Calculated properties

Calculations on CdSeS [P213] (temperature: 300) with Boltzmann equation in r²SCAN+rVV10 yield an orientation-averaged phonon thermal conductivity at 300 K from r²SCAN Boltzmann transport calculations of 2.12 W/m-K, a κ_lat along the lowest-conductivity axis (T = 300 K, BTE, r²SCAN) of 2.12 W/m-K, a max/min LTC anisotropy at 300 K (DFT-r2SCAN + BTE) of 1.00, a mean phonon Γ/ω at 300 K (r2SCAN BTE) of 2.66 % and a fraction of the phonon thermal conductivity carried by interband tunneling at 300 K (r2SCAN BTE) of 8.24 %.

With Boltzmann equation in r²SCAN, we obtain for Cu2MgSiSe3S [Cm] an orientation-averaged phonon thermal conductivity at 300 K from r²SCAN Boltzmann transport calculations of 4.60 W/m-K, a κ_lat along the lowest-conductivity axis (T = 300 K, BTE, r²SCAN) of 4.37 W/m-K, a max/min LTC anisotropy at 300 K (DFT-r2SCAN + BTE) of 1.13, a mean phonon Γ/ω at 300 K (r2SCAN BTE) of 2.52 % and a fraction of the phonon thermal conductivity carried by interband tunneling at 300 K (r2SCAN BTE) of 2.28 %.